## tetragonal As2CuGa3Se2 [P-4m2, tetragonal]
HSE results
κ_ph(300 K) along a from HSE06 Boltzmann transport calculations: 11.57 W m⁻¹ K⁻¹
κ_ph,b (300 K, HSE06 BTE): 11.57 W m⁻¹ K⁻¹
lattice thermal conductivity along the c axis at room temperature (BTE, HSE06): 6.09 W m⁻¹ K⁻¹
κ-weighted median phonon MFP (HSE06, BTE, 300 K): 151.5 nm
direction-averaged LTC in the isotopically pure limit at room temperature (phonon BTE at the HSE06 level): 9.87 W m⁻¹ K⁻¹
4-phonon scattering normalised by total scattering for heat-transporting modes at room temperature (phonon Boltzmann equation, HSE06 hybrid DFT): 12.1 %

## cubic CCo3Ta3 [Fd-3m, cubic]
r²SCAN results
absolute local spin moment on Co including SOC: 1.68 μ_B
total spin magnetic moment with spin-orbit coupling: 4.36 μB per formula unit

## monoclinic Br3Cl2HK6 [C2/m, monoclinic]
r2SCAN+rVV10 results
mean Bader effective charge Q_B of K: 0.83 e
mean Bader effective charge Q_B of H: -0.79 e
mean Bader effective charge Q_B of Br: -0.83 e
mean Bader effective charge Q_B of Cl: -0.85 e

## Y4RhTeSe2 [P2/m]
r2SCAN+rVV10 results
4d-projected electron count per Y site in the occupied bands: 2.0
normalized first moment of the occupied Y 4d projected density of states about E_F: -2.99 eV
4d-projected electron count per Rh site in the occupied bands: 8.4
normalized first moment of the occupied Rh 4d projected density of states about E_F: -2.46 eV
5s-projected electron count per Te site in the occupied bands: 1.6
normalized first moment of the occupied Te 5s projected density of states about E_F: -12.66 eV

## orthorhombic O3RhSr [Cmcm, orthorhombic]
r²SCAN results
remark: metallic, and in good metals electrons carry most of the heat
ratio of bulk modulus to shear modulus: 1.95
P-wave velocity V_P: 6.53 km s⁻¹
shear wave velocity: 3.60 km s⁻¹
mean sound velocity v_m: 4.01 km s⁻¹
characteristic Debye temperature Θ: 520 K
minimum lattice thermal conductivity: 1.4 W m⁻¹ K⁻¹

## monoclinic IrPSb [P2_1/c, monoclinic], negative charge carriers (e⁻)
r2SCAN + spin-orbit coupling results
remark: The undoped crystal's own electrons and holes change the coefficient by 10 μV/K or more up to 10¹⁸ per cm³ at 900 K, and the second set's often at heavier doping and lower temperature too. Those values hang on the gap, and on giving electrons and holes the same relaxation time. r2SCAN usually makes a gap too narrow. HSE06 gives these bands a gap of 1.39 eV
maximum power factor divided by relaxation time at room temperature with a Seebeck coefficient magnitude of at least 100 μV/K: 17 ×10¹⁰ W/(m K² s)

## triclinic C10H17N3PbS2 [P-1, triclinic]
r2SCAN+rVV10 results
m* of holes at 20° from the c-axis: 0.45 m_e
hole effective mass at 20° from the normal to the ac plane: 1.7 m_e
hole band mass in a direction inclined at 4° to [100]: 7.6 m_e

## tetragonal Co4FeMn5 [P4/mmm, tetragonal]
r²SCAN results
shear elastic modulus: 97.3 GPa
Young's modulus E: 245 GPa
Poisson ratio (ν): 0.26
mass density: 7.92 g/cm3
bulk modulus of elasticity: 170 GPa
A^U: 0.32

## tetragonal CoNiSc2Zn2Zr2 [I4mm, tetragonal], at 2 gigapascals
WC results
computed bandgap: 0.00 eV

## triclinic BaPt6Si4 [P1, triclinic]
r²SCAN results
real part of the dielectric function at 633 nm: -0.78
Im(ε) at 633 nm: 17

## LiAsSe2 [Cc]
r²SCAN results
maximum phonon frequency: 312 cm-1
highest zone-centre LO frequency: 300 cm-1
mean vibrational frequency: 152 cm-1
Debye temperature θ_D from the average phonon frequency: 291 K
largest phonon band gap: 30 cm-1
energy of zero-point lattice vibrations: 28.2 meV per atom

## tetragonal CMn6NZn2 [P4/mmm, tetragonal]
r²SCAN results
lightness (L*): 75
CIELAB red-green coordinate a*: -1
CIE 1976 b* coordinate: 3
chroma in the CIE L*a*b* colour space: 3